With DFT (PBEsol), we obtain for EuCu2Si2 (space group I4/mmm, No. 139) a unit cell volume of 159.1 Å³ and a number of formula units Z of 2.

Calculations on Cd3ZnS3Te (space group Cm, No. 8) with Stillinger-Weber (force field) yield a volume of the conventional unit cell of 409.6 Å³ and a number of formula units Z of 2.

With r2SCAN meta-GGA, we obtain for FeSi2 (space group Cmce) a volume of the unit cell of 586.6 Å³, a number of formula units Z of 16 and a volume per atom of 12.22 Å³.

With PET-OMAD-S (machine-learned potential), we obtain for Al3P2As (space group P3m1, No. 156) a unit cell volume (6 atoms) of 127.4 Å³.